Ta<sub>2</sub>MgO<sub>6</sub> (space group P-31m, no. 162) by NEVPT2 -> Ni²⁺ ³T_2 absorption band energy 0.65 eV, Ni²⁺ ³T_1(F) absorption band energy 1.13 eV, E(³T_1(P)) of Ni²⁺ 2.88 eV
SnGa<sub>5</sub>KAsP<sub>5</sub> (space group P3m1, no. 156) by hybrid DFT (HSE06) -> net spin moment 0.00 μB/atom
enargite-type Cu<sub>3</sub>PSe<sub>4</sub>, free carriers (electrons) by HSE06 + SOC -> max. power factor/τ (T = 300 K) 8.8 ×10¹⁰ W/(m K² s), max. power factor/τ (T = 600 K) 26 ×10¹⁰ W/(m K² s), max. power factor/τ (T = 900 K) 42 ×10¹⁰ W/(m K² s)
ZnMg<sub>2</sub>Se<sub>2</sub>Te (space group Cmc2<sub>1</sub>, no. 36) by LMBJ -> directionally averaged hole effective mass (harmonic mean) 0.681 m₀
Cd<sub>2</sub>SeS (space group P3m1, no. 156) by r²SCAN+rVV10 and r²SCAN -> strongest IR peak position 233 cm^-1, intensity of the strongest infrared line 344 km/mol, total infrared intensity 883 km/mol, frequency of the highest polar LO mode 293 cm^-1
ZnSrAsF (space group P4/nmm, no. 129), Li on the Sr site by DD-RSH-CAM -> E(0/−) - E<sub>VBM</sub> 0.04 eV, E<sub>CBM</sub> - E(0/−) 1.92 eV
InPF<sub>6</sub> (space group R-3m, no. 166) by DFT (r2SCAN) -> atomic volume 15.0 Å3/atom
amorphous IZO (Zn:In = 52:48) by r²SCAN+rVV10 (remark: a learned potential made the glass) -> density (d) 6.423 g/cm3, Young's modulus (Y) 107.661 GPa, average cation CN 4.887, average bond distance 2.085 Å, per-atom formation energy -1.665 eV atom⁻¹
OsLaSi<sub>3</sub> (space group I4mm, no. 107) by DFT (r2SCAN) -> electrical resistivity at 300 K 32.0 micro-ohm cm
V<sub>2</sub>Gd<sub>2</sub>O<sub>7</sub> (space group P-1, no. 2) by r²SCAN+U -> shortest V–O bond length 1.68 Å, shortest Gd–O bond length 2.20 Å
Al<sub>2</sub>InP<sub>2</sub>Sb (space group Cm, no. 8), [100] axis strained uniaxially by +1.2% by DFT (r2SCAN) -> lowest optical-branch frequency at the BZ center (negative for an imaginary mode) 72.68 cm^-1, average lattice thermal conductivity at 300 K 22.22 W/(m·K), average κ<sub>L</sub> at 300 K (isotopically pure) 22.39 W/(m·K)
NaRb<sub>2</sub>BP<sub>2</sub> (space group C2/m, no. 12) by r²SCAN+rVV10 -> hole effective mass along b 1.0 m₀, m<sub>h</sub> at 8° to [001] 3.6 m₀, m* of holes at 8° from the normal to (100) 13 m₀
GaNiHf (space group P-62m, no. 189) by DFT (r2SCAN) -> shortest Ni–Ga bond length 2.45 Å, shortest Hf–Ni bond length 2.68 Å
Ga<sub>5</sub>CuRu<sub>4</sub> (space group P4/mmm, no. 123) by DFT (r2SCAN) -> avg. Bader vol. (Ru) 16.3 Å3, avg. Bader vol. (Cu) 12.5 Å3, avg. Bader vol. (Ga) 11.3 Å3
Tl3BeF5 (space group I4/mcm) by r²SCAN + SOC -> r2SCAN+SOC band gap 3.63 eV
InZnSr<sub>3</sub> (space group Cmcm, no. 63) by DFT (r2SCAN) -> median phonon energy weighted by contribution to the resistivity at 77 K 6.7 meV
Cr<sub>2</sub>SrAs<sub>2</sub> (space group I4/mmm, no. 139) by DFT (r2SCAN) -> shortest Cr–As bond length 2.52 Å, shortest Sr–As bond length 3.33 Å
orthorhombic BeSiN2 (space group Pna21) by SCAN -> isotropic modulus of rigidity 190 GPa, polycrystalline Young's modulus E 450 GPa, isotropic transverse contraction ratio 0.184, C<sub>11</sub> 532 GPa, C<sub>12</sub> 124 GPa, C<sub>13</sub> 78.5 GPa
CaGeF<sub>6</sub> (space group P312, no. 149) by DFT (r2SCAN) -> electron effective mass in the ab plane 0.71 m₀, electron effective mass along [001] 0.65 m₀
Au<sub>2</sub>Cu<sub>3</sub>Pd<sub>3</sub> (space group Pmmm, no. 47) by DFT (r2SCAN) -> stiffness coefficient c<sub>11</sub> 190 GPa, stiffness coefficient c<sub>12</sub> 146 GPa, stiffness coefficient c<sub>13</sub> 158 GPa, stiffness coefficient c<sub>22</sub> 212 GPa, stiffness coefficient c<sub>23</sub> 146 GPa, stiffness coefficient c<sub>33</sub> 214 GPa
Mg<sub>2</sub>BaSb<sub>2</sub> (space group I4/mmm, no. 139) by MVS -> calculated minimum vertical band gap 1.342 eV
amorphous Sn54Ga24In22 oxide by r²SCAN with HSE06's shift (remark: a learned potential made the glass) -> RI at 633 nm 2.048
O-phase AlNbTi<sub>2</sub> by DFT (r2SCAN) -> principal component of the electric field gradient at the titanium site 2.44 ×10²¹ V/m², titanium electric field gradient (EFG) asymmetry parameter 0.12, absolute value of eQV_zz/h at the titanium nucleus 14.6 MHz, position of the highest-frequency peak in the titanium NQR spectrum 3.12 MHz, principal component of the electric field gradient at the niobium site -1.90 ×10²¹ V/m², niobium electric field gradient (EFG) asymmetry parameter 0.76
RuSrO<sub>3</sub> (space group P6<sub>3</sub>/mmc, no. 194) by DFT (r2SCAN) -> shortest Ru–O bond length 1.96 Å, shortest Sr–O bond length 2.79 Å
Zn<sub>3</sub>PdY<sub>2</sub> (space group Pmm2, no. 25) by DFT (r2SCAN) -> g(E<sub>F</sub>) 0.59 per eV per atom
double perovskite MoZnSr<sub>2</sub>O<sub>6</sub> (space group I4/m, no. 87), H at an interstitial site by r²SCAN with HSE06 band edges (remark: further charges may be stable) -> number of unpaired electrons per defect of charge +1 0.00, number of unpaired electrons per defect of charge 0 1
AlBaH<sub>5</sub> (space group Pna2<sub>1</sub>, no. 33) by DFT (r2SCAN) -> calculated E<sub>g</sub>^dir 3.32 eV
In3Ga2As4Sb (space group R3m), at 3 GPa by DFT (r2SCAN) -> calculated energy gap 0.00 eV
interface between crystalline Ir<sub>3</sub>Ru and a-Al<sub>2</sub>O<sub>3</sub> by r²SCAN with HSE06 band edges (remark: a learned potential made the glass; doubtful) -> barrier height Φ<sub>Bp</sub> 3.301 eV
NbIr(101) [P4/mmm] contact on AlF<sub>3</sub>(0001) [R-3c] by r²SCAN+rVV10 with HSE06 band edges (remark: this method failed a lab check: a barrier's change between two metals on one substrate) -> barrier height Φ<sub>Bn</sub> 4.25 eV, barrier height Φ<sub>Bp</sub> 6.50 eV
CoO2 (space group Cm) by r²SCAN+U+rVV10 -> net spin moment 0.00 μB/atom
Sr2SnSbP (space group P21/m) by r²SCAN+rVV10 -> stiffness coefficient c<sub>44</sub> 20.8 GPa, stiffness coefficient c<sub>55</sub> 14.3 GPa, stiffness coefficient c<sub>66</sub> 9.7 GPa, stiffness coefficient c<sub>15</sub> 4.6 GPa, stiffness coefficient c<sub>25</sub> -0.1 GPa, stiffness coefficient c<sub>35</sub> -0.4 GPa